Simulation summary

Within DFT-r2SCAN, Sc$_{3}$Pt$_{4}$Zn [No. 123] is found to have a mean Bader basin volume (Sc) of 9.8 Å³, a mean Bader basin volume (Pt) of 23.3 Å³ and a mean Bader basin volume (Zn) of 11.7 Å³.
EuFe$_{2}$B$_{6}$ [No. 71] was studied in DFT-r2SCAN, where its mean Bader basin volume (Eu) equals 15.2 Å³, its mean Bader basin volume (Fe) equals 9.1 Å³ and its mean Bader basin volume (B) equals 8.0 Å³.
K$_{2}$MnPo$_{2}$ [No. 72] was studied in r²SCAN+rVV10, where its mean Bader basin volume (K) equals 24.1 Å³, its mean Bader basin volume (Mn) equals 17.1 Å³ and its mean Bader basin volume (Po) equals 62.1 Å³.
Within r²SCAN+rVV10, Ra$_{2}$ZnBi$_{2}$ [No. 72] is found to have a mean Bader basin volume (Ra) of 36.5 Å³, a mean Bader basin volume (Zn) of 18.6 Å³ and a mean Bader basin volume (Bi) of 53.8 Å³.
Within DFT-r2SCAN, Y5InSi2 [I4/mcm] is found to have a mean Bader basin volume (Y) of 19.4 Å³, a mean Bader basin volume (In) of 46.8 Å³ and a mean Bader basin volume (Si) of 32.4 Å³.
Within DFT-r2SCAN, RbK2HgF6 [P21/c] is found to have a mean Bader basin volume (Rb) of 26.2 Å³, a mean Bader basin volume (K) of 20.2 Å³, a mean Bader basin volume (Hg) of 16.2 Å³ and a mean Bader basin volume (F) of 17.6 Å³.
KHg(BC$_{3}$N$_{3}$)(CN) [No. 14] was studied in DFT-r2SCAN, where its mean Bader basin volume (K) equals 21.3 Å³, its mean Bader basin volume (Hg) equals 26.4 Å³, its mean Bader basin volume (B) equals 3.6 Å³, its mean Bader basin volume (C) equals 12.5 Å³ and its mean Bader basin volume (N) equals 22.6 Å³.
Within r²SCAN+rVV10, CsTb$_{2}$Ag$_{3}$Se$_{5}$ [No. 63] is found to have a mean Bader basin volume (Cs) of 35.2 Å³, a mean Bader basin volume (Ag) of 21.6 Å³, a mean Bader basin volume (Tb) of 16.8 Å³ and a mean Bader basin volume (Se) of 30.5 Å³.
Within r²SCAN+U, cubic double perovskite strontium chromium rhenium oxide is found to have a mean Bader basin volume (Sr) of 15.5 Å³, a mean Bader basin volume (Cr) of 7.3 Å³, a mean Bader basin volume (Re) of 9.8 Å³ and a mean Bader basin volume (O) of 11.9 Å³.
ZrSnSeS$_{3}$ [No. 31] was studied in r²SCAN+rVV10, where its mean Bader basin volume (Zr) equals 12.6 Å³, its mean Bader basin volume (Sn) equals 15.2 Å³, its mean Bader basin volume (Se) equals 30.6 Å³ and its mean Bader basin volume (S) equals 28.9 Å³.
Within DFT-r2SCAN, Li5La5Si4N12 [P-4b2] is found to have a mean Bader basin volume (Li) of 3.3 Å³, a mean Bader basin volume (La) of 19.6 Å³, a mean Bader basin volume (Si) of 3.3 Å³ and a mean Bader basin volume (N) of 17.7 Å³.
MgZn$_{3}$Al [No. 11] was studied in DFT-r2SCAN, where its mean Bader basin volume (Mg) equals 6.7 Å³, its mean Bader basin volume (Zn) equals 19.6 Å³ and its mean Bader basin volume (Al) equals 15.8 Å³.
YbPdH3 [Pm-3m] was studied in DFT-r2SCAN, where its mean Bader basin volume (Yb) equals 15.7 Å³, its mean Bader basin volume (Pd) equals 18.2 Å³ and its mean Bader basin volume (H) equals 5.5 Å³.
Within DFT-r2SCAN, Sr4Au [I4/m] is found to have a mean Bader basin volume (Sr) of 39.0 Å³ and a mean Bader basin volume (Au) of 60.7 Å³.
Within r²SCAN+rVV10, Zn$_{2}$(TeO$_{3}$)Br$_{2}$ [No. 56] is found to have a mean Bader basin volume (Zn) of 11.1 Å³, a mean Bader basin volume (Te) of 19.8 Å³, a mean Bader basin volume (Br) of 37.4 Å³ and a mean Bader basin volume (O) of 14.1 Å³.
Within DFT-r2SCAN, Cd(BF4)F [C2/c] is found to have a mean Bader basin volume (Cd) of 15.1 Å³, a mean Bader basin volume (B) of 1.0 Å³ and a mean Bader basin volume (F) of 16.3 Å³.
Pa$_{4}$VO$_{10}$ [No. 166] was studied in DFT-r2SCAN, where its mean Bader basin volume (Pa) equals 15.8 Å³, its mean Bader basin volume (V) equals 9.0 Å³ and its mean Bader basin volume (O) equals 11.8 Å³.
Li$_{2}$USnSe$_{4}$ [No. 10] was studied in DFT-r2SCAN, where its mean Bader basin volume (Li) equals 4.3 Å³, its mean Bader basin volume (U) equals 21.0 Å³, its mean Bader basin volume (Sn) equals 22.8 Å³ and its mean Bader basin volume (Se) equals 35.6 Å³.
La$_{2}$CuAl [No. 44] was studied in DFT-r2SCAN, where its mean Bader basin volume (La) equals 25.6 Å³, its mean Bader basin volume (Cu) equals 24.7 Å³ and its mean Bader basin volume (Al) equals 22.9 Å³.
Mn3Pd2Au [P4/mmm] was studied in DFT-r2SCAN, where its mean Bader basin volume (Mn) equals 11.6 Å³, its mean Bader basin volume (Pd) equals 18.2 Å³ and its mean Bader basin volume (Au) equals 20.4 Å³.
CaMgAg2Ga2 [P-3m1] was studied in DFT-r2SCAN, where its mean Bader basin volume (Ca) equals 15.1 Å³, its mean Bader basin volume (Mg) equals 6.3 Å³, its mean Bader basin volume (Ag) equals 26.9 Å³ and its mean Bader basin volume (Ga) equals 23.9 Å³.
Mg$_{2}$RhAg [No. 123] was studied in DFT-r2SCAN, where its mean Bader basin volume (Mg) equals 5.6 Å³, its mean Bader basin volume (Rh) equals 28.1 Å³ and its mean Bader basin volume (Ag) equals 25.1 Å³.
Within DFT-r2SCAN, La$_{2}$Ru$_{3}$Si$_{5}$ [No. 72] is found to have a mean Bader basin volume (La) of 19.6 Å³, a mean Bader basin volume (Ru) of 19.3 Å³ and a mean Bader basin volume (Si) of 15.4 Å³.
Within DFT-r2SCAN, Ti$_{2}$Pd$_{4}$In$_{3}$ [No. 12] is found to have a mean Bader basin volume (Ti) of 11.1 Å³, a mean Bader basin volume (Pd) of 19.8 Å³ and a mean Bader basin volume (In) of 18.1 Å³.
GdAtCl2 [C2/m] was studied in r²SCAN+rVV10, where its mean Bader basin volume (Gd) equals 17.2 Å³, its mean Bader basin volume (At) equals 56.6 Å³ and its mean Bader basin volume (Cl) equals 34.1 Å³.
Within r²SCAN+rVV10, C$_{6}$H$_{9}$N$_{3}$O$_{5}$S [No. 9] is found to have a mean Bader basin volume (C) of 11.3 Å³, a mean Bader basin volume (H) of 4.1 Å³, a mean Bader basin volume (O) of 17.0 Å³, a mean Bader basin volume (N) of 11.8 Å³ and a mean Bader basin volume (S) of 5.5 Å³.
Within DFT-r2SCAN, LaMgZn$_{2}$Si$_{2}$ [No. 164] is found to have a mean Bader basin volume (La) of 23.0 Å³, a mean Bader basin volume (Mg) of 6.0 Å³, a mean Bader basin volume (Zn) of 17.5 Å³ and a mean Bader basin volume (Si) of 25.3 Å³.
Within DFT-r2SCAN, Th$_{2}$Zn$_{17}$ [No. 166] is found to have a mean Bader basin volume (Th) of 23.6 Å³ and a mean Bader basin volume (Zn) of 15.0 Å³.
Within DFT-r2SCAN, Pr$_{2}$Ni$_{2}$In [No. 127] is found to have a mean Bader basin volume (Pr) of 21.3 Å³, a mean Bader basin volume (Ni) of 19.7 Å³ and a mean Bader basin volume (In) of 28.1 Å³.
Within DFT-r2SCAN, Mg2IrBi [No. 123] is found to have a mean Bader basin volume (Mg) of 6.4 Å³, a mean Bader basin volume (Ir) of 33.2 Å³ and a mean Bader basin volume (Bi) of 36.3 Å³.
Y$_{2}$CuScTe$_{5}$ [No. 36] was studied in r²SCAN+rVV10, where its mean Bader basin volume (Y) equals 16.8 Å³, its mean Bader basin volume (Cu) equals 15.1 Å³, its mean Bader basin volume (Sc) equals 11.5 Å³ and its mean Bader basin volume (Te) equals 36.5 Å³.
CuAuF$_{4}$ [No. 2] was studied in DFT-r2SCAN, where its mean Bader basin volume (Cu) equals 9.7 Å³, its mean Bader basin volume (Au) equals 18.6 Å³ and its mean Bader basin volume (F) equals 13.7 Å³.